DFT results

Compound; Space group; System; Functional; Remark; Result
TaMn2Ge; Fm-3m; -; HSE06; -; "density of states within about 0.2 eV of the Fermi energy 0.259 states/eV per atom; spin polarization near the Fermi level -30.84 %; largest on-site spin moment 3.594 μ_B"
rhombohedral GeNi₃Zn₃; R3̄m; -; r²SCAN; doubtful; density of states within about 0.2 eV of the Fermi energy 0.476 states/eV per atom
Mo3RuCN; Imm2; +1% uniaxial strain along [100]; PBEsol; doubtful: the average over energy may be far from the value at the Fermi level itself, and can even change the other way; density of states within about 0.2 eV of the Fermi energy 0.663 states/eV per atom
cubic HfRh; Pm3̄m; -; optB88-vdW; -; "density of states within about 0.2 eV of the Fermi energy 0.910 states/eV per atom; mean Fermi speed 5.558 10⁵ m/s"